Formula; Space group; Method; Remark; Result
Mn₃Co₅Pd₂; P3m1; mTASK; another spin order may be lower; net magnetic moment per formula unit 22.17 μB
LaGa3O6; Cmc21; r2SCAN+rVV10; -; magnetic moment 0.00 μB per formula unit
Sc2C; P-3m1; r²SCAN; -; total spin moment per formula unit 0.00 μB
Ga2GeSb; P3m1; r2SCAN+rVV10; -; magnetic moment 0.00 μB/formula unit